Computed values

## Lu$_{3}$SeS$_{2}$ (space group P$\bar{3}$m1)
isotropic Eliashberg theory in PBEsol results
superconducting temperature by isotropic Eliashberg theory: 3.4 K

## RbCl (rubidium chloride), Cl vacancy diffusion, rock-salt, 1+ charge state
HSE06 hybrid DFT results
migration barrier (one hop, over the shortest distance, 4.68 Å): 0.62 eV

## AgGaTe$_{2}$ (silver gallium telluride) (space group I$\bar{4}$2d)
DFT-LDA results
remark: doubtful: it includes the strain energy of another functional's geometry
formation energy: -0.19 eV per atom
measured: formation enthalpy -140.2 kJ/mol

## Hf4VS6Se4 (space group P3m1)
PBEsol+SOC results
density of states within about 0.4 eV of the Fermi level: 0.238 states/eV per atom
largest spin moment on one atom: 1.242 μB
largest orbital moment on one atom, in size: 0.019 μB

## Ni$_{3}$N(10$\bar{1}$1) on top of PtSi(011)
r2SCAN+rVV10 results
work of separation: 3.95 J/m²
shortest distance across: 2.20 Å
contact potential: -0.59 eV

## TiSi2 on ZnS(001)
r2SCAN with HSE06 band edges results
remark: this method failed a lab check: a barrier's change between two contacts on one III–V crystal; this method failed a lab check: a barrier's change between two nitrides or other such compounds on Si or Ge
electron barrier: 1.08 eV
hole barrier: 2.28 eV

## Sr$_{2}$Ir$_{3}$Ge$_{5}$ (space group Ibam)
r2SCAN meta-GGA results
interband ε2 (3 eV): 11
interband ε2 (5 eV): 10

## Tb$_{3}$Cu$_{3}$Sb$_{4}$ (space group I$\bar{4}$3d), self-trapped electron polaron
r2SCAN meta-GGA results
remark: no self-trapped carrier was found
trapping energy: 0.00 eV

## SrLaAuS3 (space group Cmcm), electrons
r2SCAN+SOC results
highest power factor over relaxation time (300 K): 5.0 ×10¹⁰ W/(m K² s)
highest power factor over relaxation time (600 K): 15 ×10¹⁰ W/(m K² s)
highest power factor over relaxation time (900 K): 27 ×10¹⁰ W/(m K² s)

## Hg$_{3}$BeTe$_{4}$ (space group P$\bar{4}$3m)
r2SCAN+rVV10 results
field gradient Vzz (Be): 0.00 ×10²¹ V/m²
field gradient Vzz (Te): -2.07 ×10²¹ V/m²
field gradient's asymmetry (Te): 0.00

## MnTa$_{2}$O$_{6}$ (manganese tantalate) (space group P$\bar{3}$1m)
r2SCAN+U results
magnetic moment: 0.00 μB per atom

## Ba3Pt7Sn2 (space group R-3m)
r2SCAN meta-GGA results
plasma frequency: 3.48 eV
rms Fermi velocity: 5.34 ×10⁵ m/s
resistivity times mean free path: 22.9 ×10⁻¹⁶ Ω m²
lowest plasma frequency: 2.40 eV
highest plasma frequency: 4.98 eV
resistivity times mean free path along best axis: 12.0 ×10⁻¹⁶ Ω m²

## Mg$_{3}$Au$_{2}$Al (space group Immm)
r2SCAN meta-GGA results
calculated band gap with spin-orbit coupling: 0.00 eV

## Li2In(HPO4)(PO4) (space group P21)
r2SCAN meta-GGA results
electron effective mass: 0.61 electron masses

## Y$_{3}$Al$_{3}$Si$_{2}$ (space group Cmcm)
r2SCAN meta-GGA results
remark: metallic, and in good metals electrons carry most of the heat
bulk over shear modulus: 1.52
longitudinal sound speed: 6.18 km/s
transverse sound speed: 3.66 km/s
mean sound speed: 4.05 km/s
Debye temperature: 434 K
minimum lattice thermal conductivity: 0.97 W/(m K)

## BaZr(BO3)2 (space group R-3c), holes
HSE06+SOC results
Seebeck coefficient at 300 K (doping 1e+18 per cm³): 646 μV/K
Seebeck coefficient at 300 K (doping 1e+19 per cm³): 448 μV/K
Seebeck coefficient at 300 K (doping 1e+20 per cm³): 254 μV/K
Seebeck coefficient at 300 K (doping 1e+21 per cm³): 88 μV/K

## Cs3PbCo2F9 (space group P-3m1)
r2SCAN+U results
volume: 17.2 Å³ per atom

## CaSbS$_{2}$I (space group C2/m)
r2SCAN+rVV10 results
formation energy: -1.20 eV per atom

## LaYIrO$_{5}$ (space group C2/m)
HSE06 hybrid DFT results
remark: the magnetic order is undecided
magnetic moment: 0.00 μB per atom

## TiMnFePt (space group Pmmm), uniaxially strained by +1.2% along [001]
PBEsol+DMFT results
largest lasting moment of a d shell in the paramagnet: 3.215 μB
largest instantaneous moment of a d shell: 3.448 μB

## La$_{2}$CuPtO$_{6}$ (space group P2$_{1}$/c)
r2SCAN meta-GGA results
remark: elastically unstable
elastic constant (C11): 236 GPa
elastic constant (C12): 140 GPa
elastic constant (C13): 127 GPa
elastic constant (C22): 172 GPa
elastic constant (C23): 117 GPa
elastic constant (C33): 318 GPa

## SrPtCuGa$_{2}$ (space group P4/nmm), (001)-plane biaxial strain: +0.5%
PET-MAD-S 1.6 (machine-learned potential) results
energy relative to the unstrained cell: 0.260 meV/atom
mean in-plane stress, positive in tension: 0.419 GPa

## Ag$_{2}$MgF$_{4}$ (space group Cmmm)
r2SCAN meta-GGA results
remark: elastically unstable
elastic constant (C11): 88.0 GPa
elastic constant (C12): 71.7 GPa
elastic constant (C13): 34.2 GPa
elastic constant (C22): 198 GPa
elastic constant (C23): 68.7 GPa
elastic constant (C33): 110 GPa

## Sc$_{4}$GeTe$_{3}$ (space group Cmmm)
r2SCAN meta-GGA results
states at Fermi level with spin-orbit coupling: 0.49 per eV per atom

## CaCu$_{3}$Ga$_{5}$ (space group Cmcm)
r2SCAN meta-GGA results
colour CIELAB (L*): 84
colour CIELAB (a*): 1
colour CIELAB (b*): -1
colour CIELAB (C*): 1

## Ca$_{6}$Ag$_{2}$S (space group P2$_{1}$/c)
r2SCAN meta-GGA results
states at the Fermi level per eV per atom of its element (Ca 3d): 0.60
states at the Fermi level per eV per atom of its element (Ag 4d): 0.024
states at the Fermi level per eV per atom of its element (S 3p): 0.065

## Al(OH)$_{3}$ (aluminum hydroxide) (space group P2$_{1}$/c)
r2SCAN+rVV10 results
exfoliation energy: 47.7 meV/Å²
exfoliation energy: 74 meV/atom
layer ionisation energy: 6.38 eV
layer electron affinity: 1.07 eV
layer thickness between outermost nuclei: 3.61 Å

## thortveitite-type scandium pyrogermanate, Cl-for-O substitution, Wyckoff 2c, x = 0, y = 0, z = 0.5, in the chemical potential limit that most favors the defect
r2SCAN with HSE06 band edges results
remark: further charges may be stable; The perfect crystal gains by a distortion that a defect or a carrier set off in another calculation, so it is probably unstable at 0 K, and these numbers are for the undistorted form
formation energy with Fermi level at valence band top (charge +1): -2.30 eV

## SrGeN$_{2}$ (space group C2/c)
r2SCAN meta-GGA results
gap slope with pressure: 13.1 meV/GPa
calculated gap slope with log volume: -1.62 eV
calculated least direct gap slope with log volume: -1.93 eV
hydrostatic bulk modulus: 124 GPa

## ordered Cs$_{0.5}$Rb$_{1.5}$KAs (space group P3m1), at 3 GPa
DFT (PBEsol) results
lowest optical phonon at the zone centre (negative if imaginary): 41.86 cm⁻¹

## LaRuRhB$_{2}$ (space group F222)
r2SCAN meta-GGA results
mean interband ε2 from 800 to 2500 nm: 19

## CsTi$_{2}$Cl$_{7}$ (space group P2$_{1}$/m), at T = 300 K
r2SCAN+U+rVV10 results
lattice thermal conductivity within one 100 nm grain (a): 0.39 W/(m K)
lattice thermal conductivity within one 100 nm grain (b): 1.2 W/(m K)
lattice thermal conductivity within one 100 nm grain (c): 0.50 W/(m K)